DFT results

r²SCAN+rVV10 run on potassium plutonium zirconium telluride K₃Pu₂ZrTe₆ (No. 12) finished: Pu-projected spin moment magnitude from a calculation with spin-orbit coupling = 4.90 μB, Zr-projected spin moment magnitude from a calculation with spin-orbit coupling = 0.36 μB
r²SCAN+SOC run on In₄GaP₄Sb (No. 44), under an applied pressure of 4.5 GPa finished: computed direct band gap = 0.634 eV
r²SCAN run on RbBa₂GeO₄F (No. 140) finished: formation energy per atom = -2.7 eV atom⁻¹
r²SCAN run on Ag6MgF8 (R-3) finished: elastic stiffness constant C11 = 100 GPa, elastic stiffness constant C12 = 63.6 GPa, elastic stiffness constant C13 = 67.3 GPa, elastic stiffness constant C33 = 108 GPa, elastic stiffness constant C44 = 19.0 GPa, elastic stiffness constant C14 = -6.0 GPa
SOGGA11 run on InAl₂B₂N₅ (No. 44), uniaxial strain ∥ [001]: -1.5% finished: computed band gap = 2.2 eV
r²SCAN run on PbSe2O5 (P21/c) finished: electron effective mass along a direction 2° from [100] = 1.3 m₀, effective mass of electrons at an angle of 2° to the normal of the ab plane = 3.9 m₀, electron effective mass along the b axis = 8.2 m₀
r²SCAN run on NiPd2Zn4 (I4/mmm) finished: closest Ni–Zn contact distance = 2.43 Å, closest Pd–Zn contact distance = 2.58 Å
r²SCAN run on Sc2Ag2Zn15 (R-3m) finished: electric field gradient Vzz at Sc = -0.06 ×10²¹ V/m², ηQ(Sc) = 0.00, abs(CQ) for Sc = 0.346 MHz, highest-frequency Sc NQR line = 0.074 MHz, electric field gradient Vzz at Ag = 2.66 ×10²¹ V/m², ηQ(Ag) = 0.00
r²SCAN run on K3Au5In (Imma) finished: closest Au–In contact distance = 2.68 Å, first-neighbor distance r(Au–Au) = 2.79 Å, closest K–Au contact distance = 3.31 Å, first-neighbor distance r(K–K) = 3.53 Å
r²SCAN+rVV10 run on CsK2PtO2 (Pnnm) finished: abs(CQ) for K = 5.23 MHz, highest-frequency K NQR line = 2.64 MHz, electric field gradient Vzz at O = -8.80 ×10²¹ V/m², ηQ(O) = 0.09, abs(CQ) for O = 5.45 MHz, highest-frequency O NQR line = 1.63 MHz
r²SCAN+rVV10 run on magnesium indium tin selenide MgIn₄SnSe₈ (No. 160) finished: electric field gradient Vzz at Mg = -0.13 ×10²¹ V/m², ηQ(Mg) = 0.00, abs(CQ) for Mg = 0.648 MHz, highest-frequency Mg NQR line = 0.195 MHz, electric field gradient Vzz at Sn = -1.69 ×10²¹ V/m², ηQ(Sn) = 0.00
HSE06 run on Sr-Mg-In compound SrMg₂In (No. 216) finished: V/N = 27 A^3/atom
r²SCAN+rVV10 run on C₁₆H₁₂Cl₂O₂ (No. 2) finished: convex hull distance ΔE_hull = 299 meV per atom, atomization energy per atom = 5.05 eV atom⁻¹, crystal density = 1.64 g/cm³
RPBE run on Er-Ag-Sn compound ErAgSn (No. 186), (10-12) slab finished: Ead of H using RPBE = -0.49 eV, adsorption energy of OH calculated with the RPBE functional = -1.81 eV, energy of adsorption of H minus that of OH using the Hammer–Hansen–Nørskov revised PBE (RPBE) functional = 1.32 eV
r²SCAN run on BeCdSi2P4 (I-4) finished: u_rms,∥c(Be, 298 K) = 0.094 Å, Be RMS displacement ⊥ c at 298 K = 0.094 Å, u_rms,∥c(Cd, 298 K) = 0.097 Å, Cd RMS displacement ⊥ c at 298 K = 0.093 Å, u_rms,∥c(Si, 298 K) = 0.074 Å, Si RMS displacement ⊥ c at 298 K = 0.077 Å
r²SCAN+rVV10 with HSE06 band edges run on cubic copper(I) iodide (110)/cubic cadmium selenide (110) junction (remark: not checked against measurements) finished: barrier height for holes going from CuI to CdSe = 0.70 eV, barrier height for electrons going from CdSe to CuI = 1.86 eV